First-principles data

compound, space group, functional, result
WPtAu, P4/nmm, DFT-r2SCAN, imaginary part of the interband dielectric function at 0.5 eV 45; imaginary part of the interband dielectric function at 0.75 eV 51; imaginary part of the interband dielectric function at 1 eV 41; imaginary part of the interband dielectric function at 1.25 eV 47; imaginary part of the interband dielectric function at 1.5 eV 44; imaginary part of the interband dielectric function at 2 eV 29
rhombohedral Ni2Zn3, No. 166, DFT-r2SCAN, imaginary part of the interband dielectric function at 0.5 eV 54; imaginary part of the interband dielectric function at 0.75 eV 44; imaginary part of the interband dielectric function at 1 eV 36; imaginary part of the interband dielectric function at 1.25 eV 26; imaginary part of the interband dielectric function at 1.5 eV 18; imaginary part of the interband dielectric function at 2 eV 13
trigonal KYCu2P2, No. 164, DFT-r2SCAN, imaginary part of the interband dielectric function at 0.5 eV 0.08; imaginary part of the interband dielectric function at 0.75 eV 0.46; imaginary part of the interband dielectric function at 1 eV 0.70; imaginary part of the interband dielectric function at 1.25 eV 0.02; imaginary part of the interband dielectric function at 1.5 eV 0.88; imaginary part of the interband dielectric function at 2 eV 16
L10 VRh, -, DFT-r2SCAN, imaginary part of the interband dielectric function at 3 eV 24; imaginary part of the interband dielectric function at 5 eV 9.7
cubic Y4NiGa12, No. 229, DFT-r2SCAN, imaginary part of the interband dielectric function at 0.5 eV 121; imaginary part of the interband dielectric function at 0.75 eV 68; imaginary part of the interband dielectric function at 1 eV 61; imaginary part of the interband dielectric function at 1.25 eV 51; imaginary part of the interband dielectric function at 1.5 eV 35; imaginary part of the interband dielectric function at 2 eV 33
cubic RhAg7, No. 225, DFT-r2SCAN, imaginary part of the interband dielectric function at 3 eV 4.8; imaginary part of the interband dielectric function at 5 eV 3.8
La2IrPdSi4, Amm2, DFT-r2SCAN, imaginary part of the interband dielectric function at 0.5 eV 47; imaginary part of the interband dielectric function at 0.75 eV 32; imaginary part of the interband dielectric function at 1 eV 23; imaginary part of the interband dielectric function at 1.25 eV 19; imaginary part of the interband dielectric function at 1.5 eV 15; imaginary part of the interband dielectric function at 2 eV 15
Mg4PdAgAu2, R-3m, DFT-r2SCAN, imaginary part of the interband dielectric function at 0.5 eV 80; imaginary part of the interband dielectric function at 0.75 eV 29; imaginary part of the interband dielectric function at 1 eV 24; imaginary part of the interband dielectric function at 1.25 eV 17; imaginary part of the interband dielectric function at 1.5 eV 11; imaginary part of the interband dielectric function at 2 eV 13
tetragonal SrRu2B2, No. 139, DFT-r2SCAN, imaginary part of the interband dielectric function at 3 eV 8.9; imaginary part of the interband dielectric function at 5 eV 8.1
hexagonal MgCuSn, No. 189, DFT-r2SCAN, imaginary part of the interband dielectric function at 3 eV 16; imaginary part of the interband dielectric function at 5 eV 4.8
orthorhombic TaNb2Pt3, No. 51, DFT-r2SCAN, imaginary part of the interband dielectric function at 3 eV 15; imaginary part of the interband dielectric function at 5 eV 14
hexagonal CaGdNi2P2, No. 194, DFT-r2SCAN, imaginary part of the interband dielectric function at 3 eV 5.0; imaginary part of the interband dielectric function at 5 eV 7.7
rhombohedral CaLaMg2Au4, No. 166, DFT-r2SCAN, imaginary part of the interband dielectric function at 3 eV 7.4; imaginary part of the interband dielectric function at 5 eV 5.3
cubic PtRh5Se8, No. 216, DFT-r2SCAN, imaginary part of the interband dielectric function at 0.5 eV 54; imaginary part of the interband dielectric function at 0.75 eV 20; imaginary part of the interband dielectric function at 1 eV 11; imaginary part of the interband dielectric function at 1.25 eV 13; imaginary part of the interband dielectric function at 1.5 eV 16; imaginary part of the interband dielectric function at 2 eV 18
tetragonal Ti2NiPdCu2In2, No. 115, DFT-r2SCAN, imaginary part of the interband dielectric function at 3 eV 20; imaginary part of the interband dielectric function at 5 eV 9.4
trigonal BaCaAu2Ga2, No. 164, DFT-r2SCAN, imaginary part of the interband dielectric function at 3 eV 4.0; imaginary part of the interband dielectric function at 5 eV 6.0
La3Se2S, I4/mmm, r2SCAN+rVV10, imaginary part of the interband dielectric function at 3 eV 1.8; imaginary part of the interband dielectric function at 5 eV 6.1
tetragonal YPt2GaAl, No. 119, DFT-r2SCAN, imaginary part of the interband dielectric function at 3 eV 7.8; imaginary part of the interband dielectric function at 5 eV 6.4
rhombohedral BaRhZn2, No. 166, DFT-r2SCAN, imaginary part of the interband dielectric function at 0.5 eV 43; imaginary part of the interband dielectric function at 0.75 eV 30; imaginary part of the interband dielectric function at 1 eV 22; imaginary part of the interband dielectric function at 1.25 eV 24; imaginary part of the interband dielectric function at 1.5 eV 19; imaginary part of the interband dielectric function at 2 eV 14
hexagonal CaCuSi, No. 194, DFT-r2SCAN, imaginary part of the interband dielectric function at 3 eV 3.6; imaginary part of the interband dielectric function at 5 eV 5.9
orthorhombic YAu7Zn5, No. 44, DFT-r2SCAN, imaginary part of the interband dielectric function at 0.5 eV 131; imaginary part of the interband dielectric function at 0.75 eV 90; imaginary part of the interband dielectric function at 1 eV 56; imaginary part of the interband dielectric function at 1.25 eV 36; imaginary part of the interband dielectric function at 1.5 eV 31; imaginary part of the interband dielectric function at 2 eV 16
tetragonal SrCrO3, P4/mmm, r2SCAN+U, imaginary part of the interband dielectric function at 0.5 eV 0.13; imaginary part of the interband dielectric function at 0.75 eV 2.0; imaginary part of the interband dielectric function at 1 eV 1.1; imaginary part of the interband dielectric function at 1.25 eV 0.99; imaginary part of the interband dielectric function at 1.5 eV 3.8; imaginary part of the interband dielectric function at 2 eV 1.6
hexagonal Hf2AgZn6, No. 191, DFT-r2SCAN, imaginary part of the interband dielectric function at 3 eV 15; imaginary part of the interband dielectric function at 5 eV 7.0
orthorhombic Sr3In2Al2, No. 71, DFT-r2SCAN, imaginary part of the interband dielectric function at 3 eV 7.9; imaginary part of the interband dielectric function at 5 eV 4.7
HfV2B4, Immm, DFT-r2SCAN, imaginary part of the interband dielectric function at 3 eV 15; imaginary part of the interband dielectric function at 5 eV 12
Ta3SiC, Cmcm, DFT-r2SCAN, imaginary part of the interband dielectric function at 0.5 eV 50; imaginary part of the interband dielectric function at 0.75 eV 43; imaginary part of the interband dielectric function at 1 eV 39; imaginary part of the interband dielectric function at 1.25 eV 37; imaginary part of the interband dielectric function at 1.5 eV 29; imaginary part of the interband dielectric function at 2 eV 20
orthorhombic YSn5, No. 59, DFT-r2SCAN, imaginary part of the interband dielectric function at 0.5 eV 123; imaginary part of the interband dielectric function at 0.75 eV 80; imaginary part of the interband dielectric function at 1 eV 73; imaginary part of the interband dielectric function at 1.25 eV 67; imaginary part of the interband dielectric function at 1.5 eV 55; imaginary part of the interband dielectric function at 2 eV 37
orthorhombic SmRuGe, No. 62, DFT-r2SCAN, imaginary part of the interband dielectric function at 3 eV 15; imaginary part of the interband dielectric function at 5 eV 10
rhombohedral SrAlF6, No. 166, DFT-r2SCAN, imaginary part of the interband dielectric function at 3 eV 0.11; imaginary part of the interband dielectric function at 5 eV 0.00
monoclinic Pd3Bi2S2, No. 12, DFT-r2SCAN, imaginary part of the interband dielectric function at 3 eV 13; imaginary part of the interband dielectric function at 5 eV 5.8
Sr3Pd4Sn4, C2/m, DFT-r2SCAN, imaginary part of the interband dielectric function at 0.5 eV 52; imaginary part of the interband dielectric function at 0.75 eV 36; imaginary part of the interband dielectric function at 1 eV 30; imaginary part of the interband dielectric function at 1.25 eV 23; imaginary part of the interband dielectric function at 1.5 eV 17; imaginary part of the interband dielectric function at 2 eV 8.3
monoclinic Mg3Zr2NbN6, No. 12, DFT-r2SCAN, imaginary part of the interband dielectric function at 3 eV 9.3; imaginary part of the interband dielectric function at 5 eV 4.3